First-principles data

1. tetragonal NiAgAu (space group #129): r²SCAN total spin moment 0.65 μB per formula unit
2. tetragonal MnFe3N (space group #123): r²SCAN total spin moment 11.13 μB per formula unit
3. elpasolite K2NaInF6: HSE06 total spin moment 0.00 μB per formula unit
4. cubic Mn3ZnTe4 (space group #215): r2SCAN+rVV10 (remark: other calculations of this phase find no net moment) total spin moment 15.00 μB per formula unit